r²SCAN predicts that LiAgHfSe$_{3}$ (P2$_{1}$/m) has a unit cell volume (Z = 2) of 275.2 Å³ and a volume per atom of 22.93 Å³. r²SCAN gives LaIrPb$_{2}$ (Cmcm) a conventional cell volume of 433.8 Å³ and a number of formula units Z of 4. r²SCAN gives Cs$_{6}$RbP (C2/c) a volume of the unit cell (Z = 4) of 3129 Å³. r²SCAN gives LaNiRhP$_{2}$ (P4/nmm) a cell volume (Z = 2) of 164.0 Å³. PBE+U predicts that Mn$_{2}$SO$_{4}$ (Pnma) has a cell volume (28 atoms) of 405.2 Å³. GGA-PBEsol gives triclinic BiNbO$_{4}$ a unit cell volume (Z = 4) of 322.9 Å³. r²SCAN gives Ca$_{2}$Au$_{2}$Cu (Immm) a volume of the unit cell of 222.4 Å³ and a number of formula units Z of 2. r²SCAN predicts that Er$_{6}$MnTe$_{2}$ (P$\bar{6}$2m) has a unit cell volume (9 atoms) of 237.7 Å³. HSE gives ScBiO$_{3}$ (C2/m) a cell volume V (20 atoms) of 286.0 Å³. r2SCAN+D3(BJ) gives MoReS2Te2 (Cm) a unit cell volume of 516.3 Å³, a number of atoms in the cell of 24 and a volume per atom of 21.51 Å³. r2SCANh predicts that uraninite (UO$_{2}$) has a cell volume V of 163.6 Å³ and a number of formula units Z of 4. SevenNet-l3i5 (machine-learned potential) predicts that CsNaLaRuO$_{6}$ (F$\bar{4}$3m) has a conventional cell volume of 647.5 Å³, a number of atoms in the cell of 40 and a volume per atom of 16.19 Å³. PET-OMAD-S (machine-learned potential) predicts that ScPO$_{4}$ (P2$_{1}$/c) has a volume of the conventional unit cell (12 atoms) of 111.0 Å³ and a volume per atom of 9.252 Å³. HSEsol+SOC gives ScRhGaAl$_{4}$ (P4/mmm) a cell volume V (Z = 1) of 115.0 Å³. SevenNet-l3i5 (machine-learned potential) gives BaSr$_{2}$Cu (R$\bar{3}$m) a volume of the unit cell (hexagonal axes, 12 atoms) of 556.4 Å³. HSE gives anti-ReO3 Cu$_{3}$N a conventional cell volume of 55.66 Å³ and a number of atoms in the cell of 4.